- AgIn5O8 (space group F-43m), at 300 K: r2SCAN phonon thermal conductivity 2.2 W/(m·K), k_L (no isotope scattering) 2.2 W/(m·K), κ_lat (grain size 100 nm) 1.8 W/(m·K), thermal diffusivity α (lattice only) 0.88 mm²/s, constant-volume heat capacity 2.44 MJ/(m³ K), heat-capacity-weighted mean anharmonic linewidth relative to frequency (%) 2.6
- LaIr4Zn8 (space group I4/mmm): r2SCAN absorptive part of the interband relative permittivity at 3 eV 13, absorptive part of the interband relative permittivity at 5 eV 7.6
- hexagonal ZrPt3Si2 (space group P6/mmm, #191): PBEsol lowest optical phonon frequency at Γ (imaginary shown as negative) -63.50 1/cm
- ZnGaAl5 (space group P4/mmm): r2SCAN bulk resistivity times mean free path along the axis where the product is largest 8.33 ×10⁻¹⁶ Ω m²
- Sr2CaBi2 (space group Cmc21), +3% biaxial strain in the (001) plane: HSE06 calculated band gap E_g 0.31 eV
- trigonal Li3NdSb2 (space group P-3m1, #164), electrons: r2SCAN with spin–orbit coupling (remark: The undoped crystal's own electrons and holes change the coefficient by 10 μV/K or more up to 10²⁰ per cm³ at 300 K, up to 10²⁰ at 600 K and up to 10²⁰ at 900 K, and the second set's often at heavier doping and lower temperature too. Those values hang on the overlap, and on giving electrons and holes the same relaxation time. r2SCAN can close a real gap. In the DFT code and without spin-orbit coupling, HSE06 gives these bands a gap of 0.07 eV) highest power factor normalised by the relaxation time at 300 K 8.6 ×10¹⁰ W/(m K² s), highest power factor normalised by the relaxation time at 600 K 31 ×10¹⁰ W/(m K² s), highest power factor normalised by the relaxation time at 900 K 59 ×10¹⁰ W/(m K² s)
- cubic Rh2CuSi (space group Fm-3m, #225): LDA cell volume per atom 12.1 Å3/atom
- RbPrS2 (space group R-3m): r2SCAN+rVV10 B/G ratio 1.65, compressional wave velocity 4.41 km s⁻¹, S-wave velocity V_S 2.55 km s⁻¹, mean sound speed 2.84 km s⁻¹, Debye temperature T_D 273 K, minimal lattice thermal conductivity (k_min) 0.55 W/(m·K)
- orthorhombic TeO2 (tellurium dioxide) (space group Fdd2, #43), O-site vacancy, growth conditions giving the lowest defect formation energy: r2SCAN with HSE06 band edges (remark: further charges may be stable) E_form at the VBM (q = +2) -2.54 eV, E_form at the VBM (q = +1) -0.71 eV, E_form at the VBM (q = 0) 1.16 eV
- Rb3Dy2YS6 (space group C2/m): r2SCAN+rVV10 DOS effective mass m_d* of the conduction band 1.3 m₀, conduction band effective density of states N_c at 300 K 3.9e+19 per cm³, energy separation between the two lowest conduction bands 0.49 eV, valence-band hole effective mass 0.92 m₀, m*_DOS,h 1.8 m₀, effective density of states in the valence band at 300 K 5.9e+19 per cm³
- tetragonal Ba4PbS5 (space group I4, #79): r2SCAN+rVV10 shear modulus 24.9 GPa, modulus of elasticity in tension 63.0 GPa, lateral contraction ratio ν 0.27, density 4.83 g cm⁻³, bulk modulus B 45.3 GPa, universal anisotropy index A^U 1.3
- Hg4SiS6 (space group Cc): r2SCAN enthalpy of formation -0.37 eV atom⁻¹